With HSE06, we obtain for Pt6HfY [P4/mmm] a unit cell volume (Z = 1) of 132.0 Å³. With PBE+D3(BJ), we obtain for GaTlSSe [P3m1] a cell volume of 208.3 Å³ and a number of atoms in the cell of 8. With r²SCAN+D4, we obtain for BiTeI [C2/m] a unit cell volume of 456.5 Å³ and a number of atoms in the cell of 12. Calculations on AlB3P4 [Imm2] with PBE+D3(BJ) yield a unit cell volume (Z = 2) of 268.7 Å³. Calculations on CrFrSe2 [R-3m] with PBEsol yield a volume of the conventional unit cell (hexagonal axes, 12 atoms) of 310.3 Å³ and a volume per atom of 25.86 Å³. With r²SCAN+D3, we obtain for α-MnS [Fm-3m] (remark: D3 may have made this false) a cell volume (8 atoms) of 135.0 Å³ and a volume per atom of 16.87 Å³. Calculations on Sn5Se6 [C2/m] with MACE-MPA-0 (machine-learned potential) yield a conventional cell volume of 617.7 Å³, a number of formula units Z of 2 and a volume per atom of 28.08 Å³. Calculations on Hf2NbNiSi4 [Pm] with PBE yield a unit-cell volume (8 atoms) of 125.3 Å³ and a volume per atom of 15.66 Å³. Calculations on ordered W0.5Mo0.5N [P-3m1] with AM05 yield a unit cell volume (4 atoms) of 39.29 Å³. With r²SCAN+rVV10, we obtain for Ir4Si3As2Te3 [P1] a unit cell volume of 451.9 Å³ and a number of formula units Z of 2. With r2SCAN, we obtain for Sn4NiCoLa2 [Amm2] a unit-cell volume of 379.8 Å³ and a number of atoms in the cell of 16. With SCAN+rVV10, we obtain for Pt3CoCa2 [R-3m] (remark: not the ground state) a conventional cell volume (hexagonal axes) of 312.0 Å³ and a number of atoms in the cell of 18. With r2SCAN, we obtain for MgCu2SiTeSe3 [Cm] a volume of the unit cell (16 atoms) of 372.8 Å³. With SG4, we obtain for ZnCuCa4 [P4/mmm] a volume of the unit cell of 171.4 Å³ and a number of atoms in the cell of 6. Calculations on PtAcI [P-3m1] with r2SCAN yield a volume of the unit cell (Z = 2) of 217.9 Å³ and a volume per atom of 36.31 Å³. Calculations on Y2MoO7 [P2/c] with r²SCAN+rVV10 yield a unit cell volume of 251.2 Å³, a number of atoms in the cell of 20 and a volume per atom of 12.56 Å³.